First-principles data

Within SevenNet-0+D3(BJ) (machine-learned potential), Cs2AsF5 (I4mm) is found to have a volume of the unit cell (16 atoms) of 377.3 Å³ and a volume per atom of 23.58 Å³.
Within PBE, GaAlAs2 (C222) is found to have a volume of the unit cell of 570.9 Å³, a number of formula units Z of 6 and a volume per atom of 23.79 Å³.
Cs3Rb3Au2Ge8 (Pmm2) was studied in PBEsol, where its volume of the unit cell equals 540.1 Å³ and its number of formula units Z equals 1.
Within r²SCAN+rVV10, Fr6Zn2O5 (Cm) is found to have a volume of the unit cell of 695.5 Å³ and a number of atoms in the cell of 26.
Within r2SCAN, gadolinium oxytelluride (Gd2O2Te) (No. 139) is found to have a volume of the unit cell of 198.1 Å³ and a number of atoms in the cell of 10.
Sn3Te2I2 (No. 12) was studied in r²SCAN+rVV10, where its volume of the unit cell equals 512.0 Å³ and its number of atoms in the cell equals 14.
ZrNb2N (No. 129) was studied in HSE06, where its volume of the unit cell equals 121.9 Å³ and its number of formula units Z equals 2.
LiBiCr2O6 (No. 146) was studied in r2SCAN, where its volume of the unit cell (hexagonal axes) equals 314.1 Å³ and its number of formula units Z equals 3.
Y2Ge3 (C2/m) was studied in PBEsol, where its volume of the unit cell (Z = 2) equals 210.2 Å³.
Within r2SCAN, Na2Cu2ZrS4 (No. 12) is found to have a volume of the unit cell of 331.9 Å³ and a number of atoms in the cell of 18.
Within r²SCAN+rVV10, HgGeTe (No. 62) is found to have a volume of the unit cell (12 atoms) of 362.0 Å³.
Within PET-OMat-S (machine-learned potential), Mn3PtF8 (P-42m) is found to have a volume of the unit cell (12 atoms) of 152.5 Å³.
Co3O2F4 (No. 31) was studied in PBE (remark: not the ground state), where its volume of the unit cell equals 189.9 Å³ and its number of formula units Z equals 2.
Y2Cu2In (Cmmm) was studied in r2SCAN, where its volume of the unit cell (10 atoms) equals 213.7 Å³.
Within r2SCAN, MgMnRh2 (No. 123) is found to have a volume of the unit cell (4 atoms) of 56.76 Å³.
Zr3Ag (No. 221) was studied in AM05, where its volume of the unit cell (Z = 1) equals 82.51 Å³.